crystal, space group, theory, result
CsCl-type VFe, -, r2SCAN, "electrons per atom (filled shells, V 3d) 3.9; band centre from the Fermi level (filled shells, V 3d) -2.40 eV; electrons per atom (filled shells, Fe 3d) 6.7; band centre from the Fermi level (filled shells, Fe 3d) -3.09 eV"
Y2Zn2Ga3, Cmcm, r2SCAN, "electrons per atom (filled shells, Y 4d) 2.2; band centre from the Fermi level (filled shells, Y 4d) -2.21 eV; electrons per atom (filled shells, Zn 3d) 9.9; band centre from the Fermi level (filled shells, Zn 3d) -7.69 eV; electrons per atom (filled shells, Ga 4s) 1.2; band centre from the Fermi level (filled shells, Ga 4s) -6.87 eV"
rhombohedral YAu₂Zn₂Ga₂, "R3̄m, no. 166", r2SCAN, "electrons per atom (filled shells, Ga 4s) 1.3; band centre from the Fermi level (filled shells, Ga 4s) -6.86 eV; electrons per atom (filled shells, Ga 4p) 2.9; band centre from the Fermi level (filled shells, Ga 4p) -3.08 eV"
monoclinic Ba₃In₂(PO₄)₄, "P2₁/c, no. 14", r2SCAN, "electrons per atom (filled shells, Ba 5p) 5.9; band centre from the valence band top (filled shells, Ba 5p) -10.33 eV; electrons per atom (filled shells, In 5s) 0.5; band centre from the valence band top (filled shells, In 5s) -6.17 eV; electrons per atom (filled shells, In 5p) 0.8; band centre from the valence band top (filled shells, In 5p) -4.62 eV"
YbCoH3, Pm-3m, r2SCAN, "electrons per atom (filled shells, H 1s) 1.1; band centre from the valence band top (filled shells, H 1s) -6.69 eV"
hexagonal NiSe, "P6₃/mmc, no. 194", r2SCAN, "electrons per atom (filled shells, Ni 3d) 8.6; band centre from the valence band top (filled shells, Ni 3d) -2.69 eV; electrons per atom (filled shells, Se 4p) 4.7; band centre from the valence band top (filled shells, Se 4p) -4.07 eV"
monoclinic La₄Sn₅Si₂, "P2/m, no. 10", r2SCAN, "electrons per atom (filled shells, La 5d) 2.2; band centre from the Fermi level (filled shells, La 5d) -2.20 eV; electrons per atom (filled shells, La 4f) 0.2; band centre from the Fermi level (filled shells, La 4f) -1.46 eV; electrons per atom (filled shells, Sn 5s) 1.4; band centre from the Fermi level (filled shells, Sn 5s) -7.26 eV"
orthorhombic KCu₂TaS₄, "Ama2, no. 40", r2SCAN, "electrons per atom (filled shells, K 3p) 6.0; band centre from the valence band top (filled shells, K 3p) -14.04 eV; electrons per atom (filled shells, Cu 3d) 9.7; band centre from the valence band top (filled shells, Cu 3d) -2.10 eV; electrons per atom (filled shells, Ta 5d) 3.9; electrons per atom (filled shells, S 3p) 4.7"